First-principles data

* cubic YZn₃ (Pm3̄m): r2SCAN unit-cell volume 75.73 Å³, number of formula units Z 1
* hexagonal Ge₃Pr₂Zn₆ (P6̄2m): r2SCAN unit-cell volume (11 atoms) 206.5 Å³, volume per atom 18.77 Å³